{"formula": "monoclinic Cd2FeI6", "sg": "C2/m", "xc": "r2SCAN+U+rVV10 shifted to the HSE06 gap", "onset of direct absorption at 1 per μm [eV]": 3.19, "calculated onset above band gap [eV]": 0.26, "onset of direct absorption at 10 per μm [eV]": 3.84, "direct absorption at 589 nm [per μm]": 0.00, "efficiency of an ideal solar cell 0.5 μm thick by direct absorption [%]": 2.8}
{"formula": "trigonal ordered K1.5Li0.5ZnF4", "sg": "P-3m1", "xc": "r2SCAN shifted to the HSE06 gap", "onset of direct absorption at 1 per μm [eV]": 7.19, "calculated onset above band gap [eV]": 0.04, "onset of direct absorption at 10 per μm [eV]": 8.45, "direct absorption at 589 nm [per μm]": 0.00, "efficiency of an ideal solar cell 0.5 μm thick by direct absorption [%]": 0.0}